DFT results

According to PBE plus HSE06's difference at one k-point, with HSE06 band edges, the tellurium–tin complex in a silicon layer of thickness 2.7 µm and dopant density 2×10¹⁴ cm⁻³ has a first defect level above the valence band maximum of 0.672 eV and a last level's depth below the conduction band minimum of 0.193 eV.